Computed values

Q: What does PET-OMat-S (machine-learned potential) give for tetragonal ordered Lu₃Ga₀.₅Al₀.₅C in P4/mmm, No. 123?
A: The volume of the unit cell is 211.5 Å³ and the number of atoms in the cell is 10.

Task: estimate the r2SCAN+rVV10 result for Ag3I5 in C2.
Answer: volume of the unit cell 564.8 Å³ and number of atoms in the cell 16

Task: estimate the r2SCAN meta-GGA result for tetragonal InTb₂Ge₂ in P4/mbm, No. 127.
Answer: unit cell volume 228.1 Å³, number of atoms in the cell 10 and volume per atom 22.81 Å³

Q: What does DFT (PBEsol) give for orthorhombic TlKS in Pnma, No. 62?
A: The unit cell volume (12 atoms) is 360.5 Å³.

Task: estimate the HSE03 result for hexagonal InScO₂ in P6₃/mmc, No. 194.
Answer: unit cell volume 112.4 Å³ and number of formula units Z 2

Task: estimate the r2SCAN meta-GGA result for tetragonal InAuPd₂ in I4/mmm, No. 139.
Answer: unit cell volume (Z = 4) 266.4 Å³

Task: estimate the r2SCAN meta-GGA result for MgZnO2 in Pmmn.
Answer: unit cell volume 76.08 Å³ and number of formula units Z 2

Task: estimate the mBEEF result for monoclinic ScNaAs₂O₇ in C2, No. 5.
Answer: unit cell volume 293.3 Å³ and number of formula units Z 2

Q: What does MACE-MPA-0 (machine-learned potential) give for monoclinic ZnSiP₂ in C2, No. 5?
A: The cell volume V is 156.8 Å³ and the number of formula units Z is 2.

Q: What does HSE06 hybrid DFT give for monoclinic SnAg₅ in C2, No. 5?
A: The volume of the conventional unit cell (12 atoms) is 222.9 Å³ and the volume per atom is 18.57 Å³.

Task: estimate the r2SCAN+U result for monoclinic Mo₄O₁₁ in Pc, No. 7.
Answer: unit cell volume (60 atoms) 922.2 Å³

Task: estimate the MACE-MPA-0 (machine-learned potential) result for tetragonal Ag₈TiSc in P4/m, No. 83.
Answer: unit-cell volume 179.5 Å³ and number of atoms in the cell 10

Q: What does DFT (PBEsol) give for FeCo5Al4 in P4/mmm?
A: The volume of the unit cell is 112.3 Å³ and the number of atoms in the cell is 10.

Task: estimate the optB86b-vdW result for orthorhombic AuNiY₂Mg in Cmmm, No. 65.
Answer: unit cell volume (20 atoms) 430.9 Å³ and volume per atom 21.54 Å³

Q: What does DFT-LDA give for tetragonal Hg₂GePbP₄ in I4̄, No. 82?
A: The conventional cell volume is 384.0 Å³ and the number of formula units Z is 2.

Task: estimate the DFT (PBEsol) result for Sc2GaN3 in Pm.
Answer: volume of the unit cell (12 atoms) 159.4 Å³

Q: What does r2SCAN meta-GGA give for monoclinic Sn₂In₈O₁₅ in C2/c, No. 15?
A: The volume of the conventional unit cell (100 atoms) is 1299 Å³ and the volume per atom is 12.99 Å³.

Q: What does PET-MAD-S 1.6 (machine-learned potential) give for corundum-type Ga₂O₃?
A: The unit-cell volume (hexagonal axes) is 289.8 Å³ and the number of formula units Z is 6.

Task: estimate the r2SCAN meta-GGA result for AuCu3-type In₃Sc.
Answer: unit cell volume (4 atoms) 91.02 Å³

Q: What does DFT-LDA give for tetragonal AlGaNi₂ in P4/mmm, No. 123?
A: The cell volume is 45.65 Å³ and the number of formula units Z is 1.

Task: estimate the SevenNet-0 (machine-learned potential) result for YTaO4 in P21.
Answer: unit-cell volume 147.0 Å³, number of atoms in the cell 12 and volume per atom 12.25 Å³

Task: estimate the PET-MAD-S 1.6+D3(BJ) (machine-learned potential) result for MoSTe in P63mc.
Answer: conventional cell volume (Z = 2) 126.6 Å³ and volume per atom 21.10 Å³

Q: What does PET-OMat-S (machine-learned potential) give for MnCo in Pm-3m?
A: The unit cell volume (Z = 1) is 23.17 Å³.

Task: estimate the DFT (PBE) result for CeScOs2Si4 in Immm.
Answer: volume of the conventional unit cell (Z = 4) 559.0 Å³